Computed values

Interstitial In in wolframite-type InVO4 (space group P2/c) was studied in r²SCAN with HSE06 band edges (remark: further charges may be stable), where its unpaired electrons (charge +3) equals 0.00 and its unpaired electrons (charge +2) equals 1.

Li2CeHfSe4 (space group P2/m) was studied in r2SCAN meta-GGA, where its site moments (Ce) equals 1.03 μB and its site moments (Hf) equals 0.05 μB.

Within r²SCAN+D3(BJ)-ATM+SOC, YPd7 (space group Fm-3m) is found to have a formation energy of -0.46 eV per atom.

Within BLYP, CsNaLaRuO6 (space group F-43m) is found to have a density of states within about 0.2 eV of the Fermi level of 0.526 states/eV per atom.

Within r²SCAN+U, KSrCrO4 (space group Pnma) (remark: elastically unstable) is found to have an elastic constant (C11) of 125 GPa, an elastic constant (C12) of 35.0 GPa, an elastic constant (C13) of 36.7 GPa, an elastic constant (C22) of 93.5 GPa, an elastic constant (C23) of 36.3 GPa and an elastic constant (C33) of 120 GPa.

Li2HgSiS2Se2 (space group Fmm2) was studied in r2SCAN meta-GGA, where its lowest optical phonon at the zone centre (negative if imaginary) equals 37.67 cm⁻¹.

the MgZn2Te3 (010) surface (space group Cc) (MgZnTe2 termination above ZnTe) was studied in r²SCAN+rVV10, where its tensile surface stress averaged over directions equals 0.3 N/m.

YRh6In5 (space group Cmmm) was studied in r2SCAN meta-GGA, where its mean Bader basin volume (Y) equals 13.1 Å³, its mean Bader basin volume (Rh) equals 18.8 Å³ and its mean Bader basin volume (In) equals 15.5 Å³.

Within HSE06 with r²SCAN's spin-orbit shift, BiOI on WSi2N4 is found to have a calculated lower sheet's gap of 2.73 eV and a calculated upper sheet's gap of 2.01 eV.

Within r²SCAN+rVV10, Zn(10-10) grown on CaS(100) (remark: this method failed a lab check: work of separation) is found to have a work of separation of 0.639 J/m².

Within r2SCAN meta-GGA, Y4RuAu3 (space group P4/mmm) is found to have a volume of 22.1 Å³ per atom.

Within r2SCAN meta-GGA, YWN3 (space group Pmc21) is found to have a formation energy of -1.19 eV per atom.

Within Boltzmann equation in r²SCAN, LiLuSe2 (space group R-3m) is found to have a mean width of the phonons, as a share of their frequency, in r2SCAN at 300 K of 9.7 %.

As42Se35Te23 glass was studied in r²SCAN with HSE06's shift (remark: a learned potential made the glass), where its refractive index at 1550 nm equals 3.386.

Electrons in the conduction band of La3SbS6 (space group Cmc21) was studied in HSE06 with spin–orbit coupling, where its Seebeck coefficient at 600 K (doping 1e+18 per cm³) equals -662 μV/K, its Seebeck coefficient at 600 K (doping 1e+19 per cm³) equals -464 μV/K, its Seebeck coefficient at 600 K (doping 1e+20 per cm³) equals -268 μV/K and its Seebeck coefficient at 600 K (doping 1e+21 per cm³) equals -86 μV/K.

Within r2SCAN meta-GGA, LiLa(CN2)2 (space group P21/m) is found to have an elastic constant (C44) of 24.0 GPa, an elastic constant (C55) of 22.7 GPa, an elastic constant (C66) of 21.5 GPa, an elastic constant (C15) of 5.1 GPa, an elastic constant (C25) of 4.0 GPa and an elastic constant (C35) of -16.6 GPa.

BaP2 (space group P21/c) was studied in r²SCAN+rVV10, where its mean Bader basin volume (Ba) equals 27.1 Å³ and its mean Bader basin volume (P) equals 26.4 Å³.

Within PET-OMat-S (machine-learned potential), GeSn2Te2Se (space group C2) is found to have a formation energy of -0.26 eV per atom.

Cs3BaCa2Cl9 (space group P-3m1) was studied in HSE06 hybrid DFT, where its calculated band gap equals 6.46 eV.

Within r²SCAN+DMFT at 600 K with a fixed double counting, Ti3Zn2N (space group P4132) is found to have a magnetic ions' share of the states at the poorer edge of the gap by DMFT, taken as 0 if there is no gap or a wide band sets it of 0.00 %.

Zn4P6N12Te (space group I-43m) was studied in r2SCAN meta-GGA, where its bulk modulus equals 167 GPa.

Within r2SCAN meta-GGA, ordered Mg0.8Cd0.2S (space group I-4m2) is found to have an electronic permittivity by r2SCAN of 4.05.

VW3Mo2 (space group Cmmm) was studied in r2SCAN meta-GGA, where its permittivity at 633 nm (ε1) equals -1.1 and its permittivity at 633 nm (ε2) equals 27.

P31c Si3N4(10-10) on Pnma CaZrO3(100) was studied in r²SCAN+rVV10 with HSE06 band edges, where its valence offset (film less substrate) equals 2.00 eV and its conduction offset (film less substrate) equals 2.51 eV.

Within r2SCAN meta-GGA, SrAlNbO5 (space group C2/c) is found to have a hole Frohlich coupling of 5.67 and a mean longitudinal polar phonon of 66 meV.

Within r²SCAN+rVV10 with HSE06 band edges, La2O2Te(101) on Ba3As14(010) is found to have a valence offset (film less substrate) of 0.762 eV and a conduction offset (film less substrate) of 1.62 eV.

Mn hopping between interstitial positions in β-silicon nitride (doubly positive, unpaired electrons: 5) was studied in HSE06 hybrid DFT (remark: this method missed its lab check), where its migration barrier (along [0 0 1]) equals 0.00 eV.

K3MgTiBr9 (space group P63) was studied in r2SCAN meta-GGA, where its formation energy equals -1.72 eV per atom.

Tl3La3NpS8 (space group R-3m) was studied in r²SCAN+rVV10, where its energy above hull equals 64 meV/atom, its cohesive energy equals 5.02 eV/atom, its density equals 5.59 g/cm³ and its formation energy with spin-orbit coupling equals -1.705 eV/atom.

A small electron polaron in SrCa(CO3)2 (space group Pmc21) was studied in r2SCAN meta-GGA, where its trapping energy equals 1.77 eV, its level below conduction band equals 4.30 eV, its distortion energy equals 2.53 eV and its hopping barrier equals 1.10 eV.

Within r2SCAN meta-GGA, La3Ir2Cu3 (space group Cmcm) is found to have a colour CIELAB (L*) of 77, a colour CIELAB (a*) of 0.00, a colour CIELAB (b*) of 0.00 and a colour CIELAB (C*) of 0.00.

C6H8CoO4 (space group P2/c) was studied in r²SCAN+rVV10, where its energy above hull equals 112 meV/atom, its cohesive energy equals 4.84 eV/atom and its density equals 1.96 g/cm³.